Computed values

Li2TiS3 [C2/c]
functional: r²SCAN
net magnetization: 0.00 Bohr magnetons per atom

ordered NiSe0.5S0.5 [Cmm2]
functional: r²SCAN
net magnetization: 0.00 Bohr magnetons per atom

Co3MnTi2 [P-3m1]
functional: r²SCAN
net magnetization: 0.99 Bohr magnetons per atom

Co2IrNb4Se12 [C2/m]
functional: r2SCAN+rVV10
net magnetization: 0.00 Bohr magnetons per atom

CrLiS2 [P-3m1]
functional: r²SCAN
net magnetization: 0.00 Bohr magnetons per atom

VZn2O4 [P4122]
functional: r2SCAN+U
net magnetization: 0.00 Bohr magnetons per atom

Cu2FeHf [P-1]
functional: r²SCAN
net magnetization: 0.00 Bohr magnetons per atom

NpGaCsBr6 [P312]
functional: r2SCAN+rVV10
net magnetization: 0.33 Bohr magnetons per atom

Ga3CoCe8 [P63mc]
functional: r²SCAN
net magnetization: 0.62 Bohr magnetons per atom

PbC4O4 (lead(II) squarate) [I4/mcm]
functional: r2SCAN+rVV10
net magnetization: 0.00 Bohr magnetons per atom

TiCrZnSe3S [Imm2]
functional: r2SCAN+rVV10
net magnetization: 0.00 Bohr magnetons per atom

CuBiO2 [P21/m]
functional: r2SCAN+U
net magnetization: 0.00 Bohr magnetons per atom